Computed values

At the LDA level, rhombohedral germanium(II) telluride shows a unit cell volume (hexagonal axes, 6 atoms) of 156.5 Å³.

At the HSE06 level, Ba3SiO5 (tribarium silicate) (P-43m) shows a unit cell volume of 164.7 Å³, a number of formula units Z of 1 and a volume per atom of 18.30 Å³.

At the MACE-MPA-0 (machine-learned potential) level, Sr2HfRuO6 (I4/m) shows a unit cell volume of 265.4 Å³ and a number of formula units Z of 2.

At the PET-OMat-S (machine-learned potential) level, CuGaC4N4 (P-43m) shows a unit cell volume (Z = 1) of 201.5 Å³.

According to AM05, MgCd2Hg2Te5 (I-4m2) has a unit cell volume of 693.6 Å³ and a number of formula units Z of 2.

At the r2SCAN+rVV10 level, CdTe (cadmium(II) telluride) (P-3m1) shows a unit cell volume of 134.5 Å³ and a number of formula units Z of 2.

According to rev-vdW-DF2, Mo4SOSe3Te3 (Pm) has a unit cell volume of 255.5 Å³ and a number of formula units Z of 1.

According to r2SCAN, LaY2Rh3C6 (C2) has a unit cell volume of 334.7 Å³ and a number of atoms in the cell of 24.

According to PBE, In2GaAl4N7 (Imm2) has a unit cell volume (Z = 2) of 341.1 Å³.

According to optB86b-vdW, CaMg2Bi2 (P-3m1) has a unit cell volume (5 atoms) of 148.8 Å³.

According to optB88-vdW, Co2AlGe (P4/mmm) has a unit cell volume of 47.69 Å³ and a number of formula units Z of 1.

At the r2SCAN+rVV10 level, ZnSnBr4 (P-42_1c) shows a unit cell volume (12 atoms) of 342.7 Å³.